First-principles data

According to PET-OMAD-S (machine-learned potential), Sr$_{2}$HgH$_{6}$ (space group #139) has a cell volume of 222.6 Å³ and a number of atoms in the cell of 18.

According to HSE06, Ca3Zn2Ga (space group P4/mmm) has a conventional cell volume of 151.9 Å³ and a number of formula units Z of 1.

According to r2SCAN+D4, ThOSe (space group P4/nmm) has a unit cell volume (6 atoms) of 114.3 Å³.

According to r2SCAN+D3(BJ), Sb$_{4}$Se$_{3}$Te$_{3}$ (space group #8) has a volume of the conventional unit cell of 599.1 Å³ and a number of formula units Z of 2.

At the PBEsol level, NiHg$_{2}$CdPb$_{2}$ (space group #166) shows a unit cell volume (hexagonal axes, 18 atoms) of 432.9 Å³.

At the PET-OMat-S (machine-learned potential) level, YScSb4 (space group Amm2) shows a cell volume (12 atoms) of 312.3 Å³.

According to PBE+D3(BJ), TiSn$_{2}$Se$_{6}$ (space group #12) has a unit cell volume of 430.6 Å³ and a number of formula units Z of 2.

According to BEEF-vdW, Ta$_{8}$Al (space group #139) has a conventional cell volume (18 atoms) of 326.2 Å³ and a volume per atom of 18.12 Å³.